{"formula": "SnPbSTe", "sg": "Pmmn", "xc": "GGA-PBEsol", "cell volume V [Å³]": 235.4, "number of formula units Z": 2}
{"formula": "Sn₆Ge₅Si", "sg": "P3m1", "xc": "GGA-PBEsol", "cell volume V [Å³]": 339.3, "number of formula units Z": 1}
{"formula": "TiHfSi₄", "sg": "F222", "xc": "GGA-PBE", "unit cell volume (24 atoms) [Å³]": 367.6, "volume per atom [Å³]": 15.32}
{"formula": "CoRu₃", "sg": "Imm2", "xc": "WC", "volume of the conventional unit cell [Å³]": 101.8, "number of atoms in the cell": 8}
{"formula": "Na₈SF₆", "sg": "R-3", "xc": "B3LYP+SOC", "cell volume V (hexagonal axes, 45 atoms) [Å³]": 732.5}
{"formula": "ZnSn₂O₃", "sg": "P2₁/m", "xc": "PBE+D3", "cell volume (Z = 2) [Å³]": 212.7, "volume per atom [Å³]": 17.73}
{"formula": "YScAuAg", "sg": "P4mm", "xc": "r2SCAN meta-GGA", "unit cell volume [Å³]": 85.86, "number of atoms in the cell": 4}
{"formula": "Ruddlesden-Popper ZrBa₂S₄", "xc": "optB86b-vdW", "conventional cell volume (Z = 2) [Å³]": 384.6, "volume per atom [Å³]": 27.47}
{"formula": "Sn2SSe3", "sg": "P-1", "xc": "PET-OMat-S+D3(BJ) (machine-learned potential)", "unit-cell volume (12 atoms) [Å³]": 300.6}
{"formula": "CSi₂", "sg": "Fddd", "xc": "GGA-PBEsol", "volume of the unit cell (24 atoms) [Å³]": 309.1, "volume per atom [Å³]": 12.88}
{"formula": "CdPb₄Te₅", "sg": "I4/m", "xc": "PET-MAD-S 1.6 (machine-learned potential)", "unit cell volume (Z = 2) [Å³]": 673.3, "volume per atom [Å³]": 33.67}
{"formula": "AlCaC₂", "sg": "P2₁/m", "xc": "r²SCAN+rVV10", "unit cell volume (48 atoms) [Å³]": 640.8, "volume per atom [Å³]": 13.35}
{"formula": "tantalum monocarbide", "sg": "F-43m", "xc": "r2SCAN meta-GGA", "unit cell volume [Å³]": 111.4, "number of atoms in the cell": 8}
{"formula": "PbCdKCsO₄", "sg": "P2/m", "xc": "mBEEF", "cell volume V [Å³]": 139.9, "number of atoms in the cell": 8}
{"formula": "HfInNiTe₂", "sg": "Pmna", "xc": "r2SCAN meta-GGA", "volume of the conventional unit cell [Å³]": 526.8, "number of formula units Z": 4}
{"formula": "SnGa₂Te", "sg": "I-42d", "xc": "HSE06 hybrid DFT", "volume of the conventional unit cell (16 atoms) [Å³]": 481.0, "volume per atom [Å³]": 30.06}
{"formula": "Co4Rh4Si", "sg": "I4/mmm", "xc": "r2SCAN meta-GGA", "volume of the unit cell (Z = 2) [Å³]": 226.6}
{"formula": "Sn₂Hg₂Ag₄Se₇S", "sg": "Pm", "xc": "r2SCAN meta-GGA", "unit cell volume (16 atoms) [Å³]": 443.8}
{"formula": "Au₈Hf", "sg": "I4/mmm", "xc": "r2SCAN meta-GGA", "volume of the unit cell [Å³]": 322.2, "number of formula units Z": 2, "volume per atom [Å³]": 17.90}
{"formula": "LaY2Co2", "sg": "C2/m", "xc": "GGA-PBEsol", "cell volume [Å³]": 439.0, "number of formula units Z": 4}
{"formula": "UCo2Ge2", "sg": "I4/mmm", "xc": "r2SCAN meta-GGA", "volume of the conventional unit cell (10 atoms) [Å³]": 160.2}
{"formula": "IrFe₃", "sg": "R-3m", "xc": "SevenNet-l3i5 (machine-learned potential)", "cell volume (hexagonal axes) [Å³]": 142.5, "number of formula units Z": 3, "volume per atom [Å³]": 11.87}
{"formula": "Al₄CuCoTi₂", "sg": "R-3m", "xc": "r2SCAN meta-GGA", "unit-cell volume (hexagonal axes) [Å³]": 336.9, "number of formula units Z": 3}
{"formula": "Cd₂SSe", "sg": "P3m1", "xc": "GGA-PBE", "unit cell volume [Å³]": 111.7, "number of formula units Z": 1}
{"formula": "Rb₂NO₂Br", "sg": "Cm", "xc": "r²SCAN+rVV10", "unit cell volume (Z = 2) [Å³]": 321.2}
{"formula": "HgHf₅", "sg": "P4/mmm", "xc": "MACE-MPA-0 (machine-learned potential)", "cell volume (Z = 1) [Å³]": 131.9, "volume per atom [Å³]": 21.98}
{"formula": "SrCaAuAs", "sg": "F-43m", "xc": "r2SCAN meta-GGA", "cell volume V (16 atoms) [Å³]": 410.7}
{"formula": "Nb₂Ta₂Ti₂C₃", "sg": "C2/m", "xc": "r2SCAN meta-GGA", "cell volume V [Å³]": 246.6, "number of formula units Z": 2}
{"formula": "InMg₂NaSe₂S₂", "sg": "Fmm2", "xc": "HSE06 hybrid DFT", "unit-cell volume [Å³]": 844.7, "number of atoms in the cell": 32}
{"formula": "C₃H₁₀Cd₂N₂Se₂", "sg": "Cmc2₁", "xc": "r²SCAN+rVV10", "conventional cell volume [Å³]": 951.5, "number of formula units Z": 4, "volume per atom [Å³]": 12.52}
{"formula": "HfCuAg", "sg": "I4mm", "xc": "r2SCAN meta-GGA", "volume of the unit cell (Z = 2) [Å³]": 99.83, "volume per atom [Å³]": 16.64}
{"formula": "Li₂Rb₂TeSe", "sg": "Imma", "xc": "mBEEF", "unit-cell volume [Å³]": 713.0, "number of formula units Z": 4}